V5MnCo4 (P4/mmm)
functional: DFT-PBEsol
volume of the conventional unit cell: 116.1 Å³
number of atoms in the cell: 10
volume per atom: 11.61 Å³

Cd2SI2 (R-3m)
functional: r²SCAN+rVV10
volume of the conventional unit cell (hexagonal axes): 431.4 Å³
number of atoms in the cell: 15
volume per atom: 28.76 Å³

SnSi3GeC5 (C2221)
functional: DFT-PBE
cell volume V: 477.4 Å³
number of formula units Z: 4

Sr2Mg2Zn15 (R-3m)
functional: DFT (r2SCAN)
unit cell volume (hexagonal axes, Z = 3): 977.5 Å³

orthorhombic Ta2TiAl9 (Fmmm)
functional: DFT (r2SCAN)
unit cell volume: 751.1 Å³
number of formula units Z: 4

cubic ScTlGe (F-43m)
functional: DFT (r2SCAN)
cell volume (12 atoms): 303.0 Å³
volume per atom: 25.25 Å³

rutile-type ZrO2 (P4_2/mnm)
functional: DFT (LDA)
volume of the conventional unit cell (Z = 2): 74.49 Å³
volume per atom: 12.42 Å³

tetragonal HgTe (P4_2/mnm)
functional: PET-OMat-S (machine-learned potential)
volume of the unit cell: 313.0 Å³
number of formula units Z: 4
volume per atom: 39.13 Å³

cubic CaHfIrAl (F-43m)
functional: hybrid DFT (HSE06)
cell volume (Z = 4): 284.6 Å³

orthorhombic TaNb2P3 (Imm2)
functional: HISS
cell volume: 372.3 Å³
number of atoms in the cell: 24

trigonal GeSc2Sb2Te7 (P3m1)
functional: rev-vdW-DF2
cell volume: 363.1 Å³
number of atoms in the cell: 12
volume per atom: 30.26 Å³

cubic CdIn2S4 (Fd-3m)
functional: r²SCAN+rVV10
unit cell volume: 1286 Å³
number of atoms in the cell: 56

tetragonal GdLuCu2O2S2 (P4mm)
functional: DFT (r2SCAN)
conventional cell volume (Z = 1): 120.1 Å³
volume per atom: 15.01 Å³

KAlGe3O8 (P-3m1)
functional: r²SCAN+rVV10
volume of the unit cell (Z = 1): 181.0 Å³

Hf3Ti3Si4 (Amm2)
functional: PET-MAD-S 1.6 (machine-learned potential)
unit cell volume: 331.9 Å³
number of formula units Z: 2

Cd2OSe (P4/nmm)
functional: DFT (LDA)
conventional cell volume: 143.9 Å³
number of formula units Z: 2
volume per atom: 17.98 Å³